Calculated properties

crystal; symmetry; functional; remark; result
SnSi2Ge3; I-4m2, no. 119; PET-OMAD-S (machine-learned potential); -; unit-cell volume (Z = 2) 281.3 Å³
ZnCrF5; C2/c; PBE+U; -; unit-cell volume (Z = 4) 374.6 Å³
RuV2; I4/mmm, no. 139; r2SCAN meta-GGA; -; "unit-cell volume 79.14 Å³; number of formula units Z 2"
Bi6Se4S2Te3; Cm, no. 8; rev-vdW-DF2; -; "unit-cell volume 906.7 Å³; number of atoms in the cell 30"
FeAlSr2O6; Fm-3m, no. 225; TPSS; not the ground state; unit-cell volume (40 atoms) 435.7 Å³
Zn3Ti2Hf; P4/mmm, no. 123; r2SCAN meta-GGA; -; "unit-cell volume 96.08 Å³; number of formula units Z 1; volume per atom 16.01 Å³"
MgCl2; P63/mmc, no. 194; DFT (PBEsol); -; unit-cell volume (6 atoms) 153.5 Å³
Sb2Te3; Pmma, no. 51; r²SCAN+rVV10; -; "unit-cell volume (Z = 4) 669.6 Å³; volume per atom 33.48 Å³"
Li6Zn3(BO3)4; P-1; r2SCAN meta-GGA; -; "unit-cell volume 497.5 Å³; number of atoms in the cell 50"
SnSrP; P4/nmm, no. 129; MACE-MPA-0 (machine-learned potential); -; "unit-cell volume 173.2 Å³; number of formula units Z 2"
RuTh; Pnma, no. 62; r2SCAN meta-GGA; -; "unit-cell volume 179.0 Å³; number of formula units Z 4"
RuAl2; Cmcm; HISS; -; "unit-cell volume (12 atoms) 161.8 Å³; volume per atom 13.49 Å³"